Computed values

Formula  Space group  Theory  Unit-cell volume [Å³]  Number of formula units Z  Volume per atom [Å³]
NiPt$_{2}$Zn intermetallic  P4/mmm, No. 123  PET-OMat-S (machine-learned potential)  55.71  1  13.93